Computed values

r²SCAN+rVV10 run on Mn2CrGe2N5 (space group P21) finished: crystal density = 5.44 g cm⁻³, E_compound − E_competing phases = 124 meV per atom, cohesive energy = 4.71 eV per atom